Simulation summary

When FrCsKLaI6 [F-43m, no. 216] is calculated with GGA-PBEsol, the formation energy is -1.67 eV/atom. We ran r2SCAN+U on Cs2Rb4ZnFeO5 [Cm, no. 8] and found that its mean spins with what they induce (Fe) is 4 μB. When BaCaW2O8 [I-4m2, no. 119] (with the lattice vectors of BaSrW2O8) is calculated with GGA-PBEsol, the lowest optical phonon at the zone centre (negative if imaginary) is -52.83 cm⁻¹. We ran r²SCAN on Ba3Rh2O9 [R-3c, no. 167] and found that its electron mass (in the ab plane) is 11 m_e and its electron mass (along c) is 19 m_e. We ran r²SCAN on LaPrMn4Si4 [P4/mmm] and found that its density is 5.55 g/cm³, its energy above competing phases is -1 meV/atom and its states at Fermi level is 0.48 per eV per atom. We ran AM05 on Cs2FeF6 [P-3m1] (spins ferromagnetic) (remark: doubtful: it includes the strain energy of another functional's geometry) and found that its formation energy is -2.37 eV/atom. When NiRhPtZn [I-4m2] is calculated with r²SCAN, the states at the Fermi level is 0.48 per eV per atom. We ran r2SCAN+rVV10 shifted to the HSE06 gap on C7H16AgB11N4 [P-1, no. 2] and found that its onset of direct absorption at 1 per μm is 6.03 eV, its calculated onset above band gap is 0.05 eV, its onset of direct absorption at 10 per μm is 6.28 eV, its direct absorption at 589 nm is 0.00 per μm and its efficiency of an ideal solar cell 0.5 μm thick by direct absorption is 0.0 %.